Computed values

r2SCAN+U run on CaCo4O8 in C2/m, #12 finished: unit cell volume = 298.7 Å³, number of atoms in the cell = 26, volume per atom = 11.49 Å³
r2SCAN meta-GGA run on TlCuFe2Se2S2 in Pm, #6 finished: unit cell volume = 399.8 Å³, number of formula units Z = 2, volume per atom = 24.99 Å³
optB86b-vdW run on Bi2CdS4 in C2/m, #12 finished: unit cell volume = 684.9 Å³, number of formula units Z = 4, volume per atom = 24.46 Å³
SOGGA run on Sr2CaTe3 in P-3m1, #164 finished: unit cell volume = 204.8 Å³, number of formula units Z = 1
r2SCAN+rVV10 run on Rb2CuTaTe2Se2 in C2/c, #15 finished: unit cell volume = 1073 Å³, number of atoms in the cell = 32
HISS run on Sc6GeTe3Se2 in C2/m, #12 finished: unit cell volume (24 atoms) = 545.9 Å³
r2SCAN+rVV10 run on SnAsSe4 in C2/m finished: unit cell volume = 296.3 Å³, number of atoms in the cell = 12
HSE06 hybrid DFT run on Ta3N5 in Cmcm, #63 finished: unit cell volume (32 atoms) = 407.0 Å³
r2SCAN meta-GGA run on bromargyrite (AgBr) finished: unit cell volume = 193.6 Å³, number of atoms in the cell = 8
r2SCAN+D3(BJ) run on C6H6N2O2Te in P-1, #2 finished: unit cell volume = 387.5 Å³, number of atoms in the cell = 34
rev-vdW-DF2 run on Nb3WTe2S2Se4 in Pm finished: unit cell volume = 266.6 Å³, number of atoms in the cell = 12
r2SCAN meta-GGA run on CoNi4 in I4/mmm, #139 finished: unit cell volume (10 atoms) = 105.3 Å³
DFT (PBEsol) run on BaSe3 in P-42_1m, #113 finished: unit cell volume (8 atoms) = 215.5 Å³, volume per atom = 26.94 Å³
r2SCAN meta-GGA run on YMo(BO3)2 in R-3, #148 finished: unit cell volume (hexagonal axes, Z = 3) = 328.5 Å³
PBE+D3 run on Pb2VO2(SeO3)2Cl in P2_1, #4 (remark: D3 may have made this false) finished: unit cell volume = 448.0 Å³, number of atoms in the cell = 28, volume per atom = 16.00 Å³
r2SCAN+rVV10 run on SrNi4As2 in R-3m, #166 finished: unit cell volume (hexagonal axes, 21 atoms) = 321.5 Å³, volume per atom = 15.31 Å³